## CsCuPu₂S₄ [Cmcm, no. 63]
DFT (r2SCAN) results
net magnetization: 0.57 T

## YZnSn [P63/mmc]
DFT (r2SCAN) results
average interband ε₂ between 800 and 2500 nm: 17

## filled skutterudite P₁₂PrRu₄
PBEsol+SOC results
N(E) within ~0.4 eV of EF: 0.504 states/eV per atom
largest atomic spin magnetic moment: 1.737 μB
largest single-atom μ_orb (magnitude): 1.446 μB

## Co₃CrCs₂F₁₂ [R3̄m, no. 166]
r2SCAN+U results
cell volume per atom: 15.5 Å^3/atom

## InRh₅Ta₄ [P4/mmm, no. 123]
TM results
remark: doubtful: it includes the strain energy of another functional's geometry
enthalpy of formation: -0.47 eV/atom

## CdRh₅ [P4/mmm, no. 123], +2.4% uniaxial strain along [110]
PET-OMAD-S (machine-learned potential) results
energy difference ΔE with respect to the unstrained lattice: 7.120 meV/atom
uniaxial stress (tension positive): 6.485 GPa

## Cu [Fm3̄m, no. 225]
WC results
N(E) within ~0.2 eV of EF: 0.299 states/eV per atom
average vF: 10.87 10⁵ m/s

## SrSe4 [C2/c]
hybrid DFT (HSE06) results
remark: doubtful: this method may have relaxed the cell to another structure than the given one
average electron effective mass: 0.44 m_0

## Cl₅NaNpRb [C2/c, no. 15]
r2SCAN+rVV10 results
hull distance: 100 meV/atom
cohesive energy Ec: 3.98 eV/atom
density ρ: 3.35 g cm⁻³
E_form (SOC): -2.270 eV/atom

## Pd₃Pt [Pm3̄m, no. 221], on the lattice of PtNi3
DFT (LDA) results
lowest optical-branch frequency at the BZ center (negative for an imaginary mode): 231.8 1/cm

## As₂Ni₄Sr [R3̄m, no. 166]
DFT (r2SCAN) results
Ni 3d electron count per atom (filled states): 8.9
centroid of the occupied Ni 3d PDOS (EF = 0): -1.88 eV
As 4s electron count per atom (filled states): 1.7
centroid of the occupied As 4s PDOS (EF = 0): -11.99 eV
As 4p electron count per atom (filled states): 4.1
centroid of the occupied As 4p PDOS (EF = 0): -4.25 eV

## BiSbZr₂ [R3m, no. 160], -2.25% uniaxial strain along [0001], other dimensions held
DFT-PBEsol results
lowest optical-branch frequency at the BZ center (negative for an imaginary mode): 112.6 1/cm